Calculated properties

linear response in r2SCAN predicts that cubic Al3Ge [Pm-3m, #221] has an electron-phonon coupling λ of 0.98.
linear response in r2SCAN predicts that rhombohedral InSb2Te4 [R-3m, #166] has an electron-phonon coupling λ of 1.28.
linear response in r2SCAN predicts that monoclinic Ti4Ta2C5 [C2/m, #12] has an electron-phonon coupling λ of 0.30.
linear response in r2SCAN gives tetragonal Zr5N4 [I4/m, #87] an electron-phonon coupling λ of 0.83.
linear response in PBEsol predicts that D019 MgCd3 has an electron-phonon coupling λ of 0.37. In the lab, MgCd3 (P63/mmc) shows an electron–phonon coupling constant of 0.33 (ordered hcp, approximate, from point-contact EPI function, point-contact spectroscopy).
linear response in r2SCAN gives NdZn2Ga2 [I4/mmm] an electron-phonon coupling λ of 0.33.
linear response in r2SCAN predicts that tetragonal ZrNbN [P4/nmm, #129] has an electron-phonon coupling λ of 0.51.